Simulation summary

BeZn2Te2Se (Cm); DFT-r2SCAN; unit cell volume: 592.1 Å³; number of formula units Z: 4; volume per atom: 24.67 Å³
Mg6Au5Zn (Immm); DFT-r2SCAN; unit cell volume: 419.3 Å³; number of formula units Z: 2
Ru3Ga (P63/mmc); DFT-r2SCAN; unit cell volume (Z = 2): 110.7 Å³
Ag5Au6Sn (Immm); DFT-r2SCAN; unit cell volume (Z = 2): 428.6 Å³
AlSiP3 (Pnma); DFT-PBE; unit cell volume (Z = 4): 359.4 Å³
NiSe5SF2 (P1); rev-vdW-DF2; unit cell volume (Z = 1): 188.8 Å³
Pb3SnS4 (P4/mmm); DFT-PBEsol; unit cell volume (Z = 1): 201.9 Å³
CdGeCS (Pmm2); DFT-r2SCAN; unit cell volume: 71.34 Å³; number of formula units Z: 1; volume per atom: 17.83 Å³
La3GaO (P4/mmm); LAK; unit cell volume: 130.8 Å³; number of atoms in the cell: 5
TaP (tantalum monophosphide) (I41md); optB88-vdW; unit cell volume: 128.1 Å³; number of atoms in the cell: 8; volume per atom: 16.01 Å³
ZnGa2SiAs4 (I-42m); SevenNet-0+D3(BJ) (machine-learned potential); unit cell volume (16 atoms): 356.1 Å³; volume per atom: 22.25 Å³
MoS2 (moly disulfide) (P42/mnm); DFT-PBEsol; unit cell volume: 107.5 Å³; number of atoms in the cell: 6; volume per atom: 17.92 Å³